First-principles data

Calculations on the (011̄8) face of BeCO₃ in No. 167 with DFT-r2SCAN yield a surface formation energy of 0.16 J m-2.